Computed values

Task: estimate the r2SCAN result for Zr4Mo3Re5 (P-6m2).
Answer: volume of the conventional unit cell 212.5 Å³ and number of formula units Z 1

Task: estimate the PBEsol result for intermetallic Hf4ZrFe5 (P4/mmm).
Answer: unit-cell volume 148.7 Å³ and number of formula units Z 1